With GGA-PBE, we obtain for indium oxide (Pnma) a unit cell volume (20 atoms) of 255.3 Å³ and a volume per atom of 12.76 Å³.
With GGA-PBEsol, we obtain for Hf5Al3N (P63/mcm) a cell volume V of 311.2 Å³ and a number of formula units Z of 2.
With r²SCAN+rVV10, we obtain for Ta3Ni11Se2 (I4/mmm) a unit cell volume (Z = 2) of 425.0 Å³ and a volume per atom of 13.28 Å³.
With r²SCAN+U+rVV10, we obtain for Fe3(PO4)(OH)6·3H2O (Cmc21) a unit cell volume of 1023 Å³ and a number of formula units Z of 4.
With r²SCAN+D4, we obtain for matlockite-type BaFCl (P4/nmm) a unit-cell volume of 139.2 Å³ and a number of atoms in the cell of 6.
Calculations on Ta3V (Cmcm) with MACE-MPA-0 (machine-learned potential) yield a conventional cell volume of 273.6 Å³ and a number of atoms in the cell of 16.
Calculations on Hf3Se2 (I4/mmm) with vdW-DF2 yield a cell volume V of 238.9 Å³, a number of formula units Z of 2 and a volume per atom of 23.89 Å³.
Calculations on zinc-blende cadmium selenide with Stillinger-Weber (force field) yield a conventional cell volume (8 atoms) of 221.5 Å³.
Calculations on beta-NaFeO2-type lithium gallium selenide with HSEsol yield a volume of the unit cell of 365.3 Å³ and a number of formula units Z of 4.
Calculations on InGa4P5 (Cm) with r²SCAN yield a volume of the conventional unit cell of 424.6 Å³ and a number of formula units Z of 2.
With r²SCAN+D4, we obtain for Zn3GaAlO6 (R3m) a volume of the conventional unit cell (hexagonal axes) of 353.6 Å³ and a number of formula units Z of 3.
With optB88-vdW, we obtain for Cu3SbS4 (P-43m) a volume of the unit cell (Z = 1) of 162.7 Å³.
Calculations on InGaO2 (R-3m) with HSE yield a unit cell volume (hexagonal axes) of 151.1 Å³ and a number of formula units Z of 3.
Calculations on copper aluminum diselenide (P63/mmc) with PET-OMAD-S (machine-learned potential) yield a cell volume of 172.8 Å³ and a number of formula units Z of 2.
Calculations on InGaNAs (P3m1) with r²SCAN yield a unit cell volume of 75.94 Å³ and a number of formula units Z of 1.
Calculations on alpha-tin (Fd-3m) with GGA-PBEsol yield a unit-cell volume of 279.8 Å³, a number of atoms in the cell of 8 and a volume per atom of 34.98 Å³.
Calculations on PbLaCuS3 (Cmcm) with r²SCAN+rVV10 yield a cell volume (24 atoms) of 558.0 Å³.
Calculations on Au3Mg4 (I4/mmm) with EAM (force field) (remark: doubtful: it relaxed to a cell whose proportions differ from the given one's by over 8%) yield a unit cell volume (14 atoms) of 274.7 Å³.
With PET-OMat-S (machine-learned potential), we obtain for MgCu2SiTe4 (I-4) a unit cell volume (Z = 2) of 454.5 Å³ and a volume per atom of 28.41 Å³.
Calculations on AgCuIn2S4 (I-4) with GGA-PBEsol yield a volume of the unit cell of 355.8 Å³ and a number of atoms in the cell of 16.
Calculations on InAl3AsBi3 (Amm2) with GGA-PBEsol yield a unit cell volume (16 atoms) of 494.7 Å³ and a volume per atom of 30.92 Å³.
Calculations on VW2Ru5B2 (P4/mbm) with r²SCAN yield a cell volume (Z = 2) of 248.2 Å³ and a volume per atom of 12.41 Å³.
With PET-MAD-S 1.6 (machine-learned potential), we obtain for AuPd2CuSn2 (P-3m1) a conventional cell volume (6 atoms) of 103.2 Å³ and a volume per atom of 17.20 Å³.
With PET-MAD-S 1.6 (machine-learned potential), we obtain for LiAgCl2 (I41/amd) a unit cell volume of 313.8 Å³ and a number of formula units Z of 4.
With HISS, we obtain for Ta2NbB4 (Immm) a volume of the conventional unit cell (Z = 2) of 142.7 Å³.
Calculations on Fe6PtPdIr2 (P4mm) with GGA-PBEsol (remark: not the ground state) yield a unit cell volume of 125.4 Å³ and a number of formula units Z of 1.
With r²SCAN, we obtain for RbKFe4O7 (P63mc) a unit cell volume (26 atoms) of 393.4 Å³.
With SOGGA, we obtain for IrInS (Pmn21) a volume of the unit cell (6 atoms) of 106.6 Å³ and a volume per atom of 17.77 Å³.
With SevenNet-0 (machine-learned potential), we obtain for InAl4BAs6 (P3m1) a cell volume V of 273.3 Å³, a number of atoms in the cell of 12 and a volume per atom of 22.78 Å³.
Calculations on Rb2CdTiO4 (I-4) with r²SCAN yield a volume of the conventional unit cell of 297.4 Å³ and a number of formula units Z of 2.
Calculations on Cs2TaNbO6 (Fm-3m) with MACE-MPA-0 (machine-learned potential) yield a conventional cell volume (40 atoms) of 577.6 Å³.
Calculations on Nb4Mo3Ru (Pmmm) with GGA-PBEsol yield a cell volume of 128.4 Å³ and a number of formula units Z of 1.